DFT results

In2GaVO6 in R3, at 300 K | r²SCAN+U | median mean free path (MFP) of heat-conducting phonons: 39 nm | κ-weighted median phonon speed: 3.2 km s⁻¹ | median phonon lifetime (heat-carrying modes): 11 ps